Co<sub>3</sub>MnTi<sub>2</sub> (space group Cmmm) by r²SCAN -> interband ε2 (3 eV) 27, interband ε2 (5 eV) 8.7
AuNiBa<sub>2</sub>As<sub>2</sub> (space group P-6m2) by r2SCAN+rVV10 -> interband ε2 (0.5 eV) 11, interband ε2 (0.75 eV) 16, interband ε2 (1 eV) 9.9, interband ε2 (1.25 eV) 9.6, interband ε2 (1.5 eV) 11, interband ε2 (2 eV) 7.8